Calculations on the (001) surface of CaLa2MoO6 in P21/c (ending in O over 2 La and, on the other side, ending in 2 O over CaMo) with r2SCAN+U yield a mean specific surface energy of 1.11 J/m^2 and an average tensile surface stress (τ11 + τ22)/2 of 0.2 N/m.

Calculations on the (100) face of tetragonal AgMg3Sr4 in P4/mmm, #123 (top layer 4 Sr, then Mg3Ag and, on the other side, top layer Mg3Ag, then 4 Sr) with r2SCAN yield a mean specific surface energy of 0.62 J/m^2 and an average tensile surface stress (τ11 + τ22)/2 of 0.4 N/m.

With r2SCAN, we obtain for the (10-11) surface of Zr2GaC in R-3m (ending in Ga over Zr and, on the other side, ending in Zr over C) a mean specific surface energy of 2.12 J/m^2 and an average tensile surface stress (τ11 + τ22)/2 of 0.7 N/m.

With r2SCAN, we obtain for the (11-20) face of hexagonal GaNiTi in P-62m, #189 (top layer 2 Ni (out of 3 Ni), then Ti and, on the other side, top layer Ni (out of 3 Ni), then 2 Ga) a mean specific surface energy of 2.30 J/m^2 and an average tensile surface stress (τ11 + τ22)/2 of 2.4 N/m.

With r2SCAN, we obtain for the (100) face of normal spinel Al2MgO4 (top layer a half layer of Mg, then 2 O) a mean specific surface energy of 1.51 J/m^2, an offset of occupied surface levels above the VB edge of 0.63 eV, an onset of empty surface states below the bulk CB edge of 1.02 eV and an average tensile surface stress (τ11 + τ22)/2 of 2.8 N/m. Experimentally, Al2MgO4 (spinel, Fd-3m) has a mean surface energy of 1.8 J/m² (surface enthalpy, derived indirectly, oxide melt solution calorimetry).

With r2SCAN, we obtain for the (001) surface of NiPtSb4 in P2/m (ending in Sb over Ni and, on the other side, ending in Sb over Pt) a mean specific surface energy of 0.88 J/m^2 and an average tensile surface stress (τ11 + τ22)/2 of 0.8 N/m.

With r2SCAN, we obtain for the (101) face of tetragonal ordered Hf0.2Zr0.8C in I4/mmm, #139 (top layer C, then Hf and, on the other side, top layer Zr, then C, Zr, C, Zr, C and Zr) a mean specific surface energy of 3.80 J/m^2 and an average tensile surface stress (τ11 + τ22)/2 of 0.0 N/m.

Calculations on the (100) surface of BaCa14Mg in Amm2 (ending in BaCa2Mg over Ca and, on the other side, ending in Ca over 2 Ca, Ca and 4 Ca) with r2SCAN yield a mean specific surface energy of 0.42 J/m^2 and an average tensile surface stress (τ11 + τ22)/2 of 0.1 N/m.

Calculations on the (100) surface of CdZn3Se4 in P-4m2 (ending in CdZnSe2 over Zn2Se2 and, on the other side, ending in Zn2Se2 over CdZnSe2) with r2SCAN+rVV10 yield a mean specific surface energy of 0.52 J/m^2 and an average tensile surface stress (τ11 + τ22)/2 of 0.4 N/m.

Calculations on the (001) face of monoclinic Mg3Te2Se in Cc, #9 (top layer 2 Mg, then Te2Se and, on the other side, top layer Mg, then Te2Se) with r2SCAN+rVV10 yield a mean specific surface energy of 0.75 J/m^2 and an average tensile surface stress (τ11 + τ22)/2 of 0.2 N/m.

With r2SCAN, we obtain for the (11-20) face of hexagonal PdMgLa in P-62m, #189 (top layer a half layer of Mg, then 2 Mg and, on the other side, top layer a half layer of Mg, then 2 La) a mean specific surface energy of 0.98 J/m^2 and an average tensile surface stress (τ11 + τ22)/2 of 1.1 N/m.

With r2SCAN+rVV10, we obtain for the (103) face of tetragonal MgAg2GeSe4 in I-4, #82 (top layer Se, then Mg and, on the other side, top layer Ge, then Se and Ag) a mean specific surface energy of 0.59 J/m^2 and an average tensile surface stress (τ11 + τ22)/2 of 0.0 N/m.

Calculations on the (211) surface of Ca6Ag16N in Im-3m (ending in 2 Ag over Ca2Ag2 and, on the other side, ending in Ag over 2 Ca) with r2SCAN yield a mean specific surface energy of 0.90 J/m^2 and an average tensile surface stress (τ11 + τ22)/2 of 0.6 N/m.

Calculations on the (011) face of orthorhombic In2Pt2PdZr3Mg in Amm2, #38 (top layer a half layer of In, then Pt and, on the other side, top layer a half layer of In, then ZrPdIn) with r2SCAN yield a mean specific surface energy of 1.64 J/m^2 and an average tensile surface stress (τ11 + τ22)/2 of 1.6 N/m.

Calculations on the (210) surface of Cd8Te7Se in F-43m (ending in half a plane of Te over Cd) with r2SCAN+rVV10 yield a mean specific surface energy of 0.56 J/m^2, an offset of occupied surface levels above the VB edge of 0.74 eV and an average tensile surface stress (τ11 + τ22)/2 of 0.2 N/m.

Calculations on the (001) face of tetragonal ordered Ba0.75Sr0.05Ca0.2 in P4/mmm, #123 (top layer BaSr, then 2 Ba and, on the other side, top layer 2 Ba, then BaCa, 2 Ba and BaCa) with r2SCAN yield a mean specific surface energy of 0.33 J/m^2 and an average tensile surface stress (τ11 + τ22)/2 of 0.5 N/m.

Calculations on the (111) face of orthorhombic AlPd2Sr2 in Fdd2, #43 (top layer a half layer of SrPd, then Sr) with r2SCAN yield a mean specific surface energy of 0.81 J/m^2 and an average tensile surface stress (τ11 + τ22)/2 of 0.8 N/m.

Calculations on the (110) face of monoclinic HgCu2GeSeS3 in Cm, #8 (top layer a half layer of Hg, then Se and, on the other side, top layer a half layer of Hg, then S) with r2SCAN yield a mean specific surface energy of 0.41 J/m^2 and an average tensile surface stress (τ11 + τ22)/2 of -0.1 N/m.

Calculations on the (100) face of α-IrV in Cmmm, #65 (top layer V, then V and, on the other side, top layer 2 Ir, then V) with r2SCAN yield a mean specific surface energy of 2.95 J/m^2 and an average tensile surface stress (τ11 + τ22)/2 of 2.4 N/m.

With r2SCAN, we obtain for the (111) surface of NpBe13 in Fm-3c (ending in 3 Be over Np and, on the other side, ending in 3 Be over Be) a mean specific surface energy of 2.52 J/m^2 and an average tensile surface stress (τ11 + τ22)/2 of 1.3 N/m.

Calculations on the (001) face of orthorhombic InNa2 in C2221, #20 (top layer a half layer of Na, then Na, Na and In) with r2SCAN yield a mean specific surface energy of 0.39 J/m^2 and an average tensile surface stress (τ11 + τ22)/2 of 0.4 N/m.

Calculations on the (101) face of tetragonal IrEuSi3 in I4mm, #107 (top layer Si, then Si and Ir and, on the other side, top layer Eu, then Si) with r2SCAN yield a mean specific surface energy of 1.37 J/m^2 and an average tensile surface stress (τ11 + τ22)/2 of 1.4 N/m.

Calculations on the (110) face of orthorhombic W4TiB6 in Cmmm, #65 (top layer W, then B and B and, on the other side, top layer B, then W, B and Ti) with r2SCAN yield a mean specific surface energy of 3.52 J/m^2 and an average tensile surface stress (τ11 + τ22)/2 of 4.8 N/m.

With r2SCAN, we obtain for the (100) face of orthorhombic Cu2SrBaO4 in Amm2, #38 (top layer BaCuO2, then SrCuO2 and, on the other side, top layer SrCuO2, then BaCuO2) a mean specific surface energy of 0.85 J/m^2, an onset of empty surface states below the bulk CB edge of 0.25 eV and an average tensile surface stress (τ11 + τ22)/2 of 1.5 N/m.

With r2SCAN, we obtain for the (001) face of orthorhombic Rh5Ca2B4 in Fmmm, #69 (top layer 2 Rh, then Ca and, on the other side, top layer Ca, then 2 B) a mean specific surface energy of 2.38 J/m^2 and an average tensile surface stress (τ11 + τ22)/2 of 1.1 N/m.

Calculations on the (110) face of monoclinic Fe3Tb4B6 in C2/m, #12 (top layer Tb, then 2 B and Tb and, on the other side, top layer Tb, then 2 B and Fe) with r2SCAN yield a mean specific surface energy of 1.85 J/m^2 and an average tensile surface stress (τ11 + τ22)/2 of 1.8 N/m.

Calculations on the (001) face of tetragonal SnPbTe2 in P4/mmm, #123 (top layer SnTe, then PbTe and, on the other side, top layer PbTe, then SnTe) with r2SCAN+rVV10 yield a mean specific surface energy of 0.33 J/m^2 and an average tensile surface stress (τ11 + τ22)/2 of 0.0 N/m.

Calculations on the (010) surface of Sr2Au2Bi in Cmmm (ending in Bi over Sr and, on the other side, ending in Sr over Au) with r2SCAN+rVV10 yield a mean specific surface energy of 0.90 J/m^2 and an average tensile surface stress (τ11 + τ22)/2 of 0.4 N/m.

Calculations on the (100) surface of Sr4AgZn3 in Pmm2 (ending in Sr2AgZn over Sr2Zn2 and, on the other side, ending in Sr2Zn2 over Sr2AgZn) with r2SCAN yield a mean specific surface energy of 0.60 J/m^2 and an average tensile surface stress (τ11 + τ22)/2 of 0.3 N/m.

Calculations on the (110) face of cubic ordered InSb0.125As0.875 in F-43m, #216 (top layer In4SbAs3, then In4As4 and, on the other side, top layer In4As4, then In4SbAs3) with r2SCAN+rVV10 yield a mean specific surface energy of 0.66 J/m^2 and an average tensile surface stress (τ11 + τ22)/2 of 0.5 N/m.

With r2SCAN, we obtain for the (100) face of tetragonal MgCaBa4 in P4/mmm, #123 (top layer Ba2Ca, then Ba2Mg and, on the other side, top layer Ba2Mg, then Ba2Ca) a mean specific surface energy of 0.43 J/m^2 and an average tensile surface stress (τ11 + τ22)/2 of 0.3 N/m.

With r2SCAN, we obtain for the (101) face of nickelphosphide (Ni3P) (top layer a half layer of Ni, then Ni and NiP and, on the other side, top layer a half layer of Ni, then P and Ni) a mean specific surface energy of 1.92 J/m^2 and an average tensile surface stress (τ11 + τ22)/2 of 2.2 N/m.